DFT results

Within PBEsol, TiCuAgF8 in P3m1 is found to have an average volume per atom of 12.8 Å^3/atom.
Cs3Ca2PuCl9 in P-3m1 was studied in r2SCAN+U, where its average volume per atom equals 33.1 Å^3/atom.
YAlF6 in Fm-3m (+3% biaxial strain in the (001) plane) was studied in revTPSS, where its average volume per atom equals 16.8 Å^3/atom.
Ta9C5 in R-3m was studied in PBEsol, where its average volume per atom equals 13.2 Å^3/atom.
ordered MgTe0.25S0.75 in Amm2 was studied in HSE06, where its average volume per atom equals 26.0 Å^3/atom.
Within MACE-MPA-0 (machine-learned potential), fcc neptunium dihydride (+0.8% biaxial strain in the (001) plane) (remark: not the ground state) is found to have an average volume per atom of 12.2 Å^3/atom.
Within PET-OMAD-S (machine-learned potential), LaAuZn in Pnma (remark: doubtful: it relaxed to a cell whose proportions differ from the given one's by over 8%) is found to have an average volume per atom of 21.9 Å^3/atom.
Within HSE06, BaNi2Ga5 in Immm is found to have an average volume per atom of 18.2 Å^3/atom.
Within PET-MAD-S 1.6 (machine-learned potential), Pb2Sn2STe3 in C2/m is found to have an average volume per atom of 31.7 Å^3/atom.
Tl2CeMgSe4 in P2/m was studied in r2SCAN+rVV10, where its average volume per atom equals 27.6 Å^3/atom.
Within PBEsol, W4Ru2CoCu in Amm2 is found to have an average volume per atom of 13.9 Å^3/atom.
LaThPt4Si4 in Cmmm was studied in PBEsol, where its average volume per atom equals 17.7 Å^3/atom.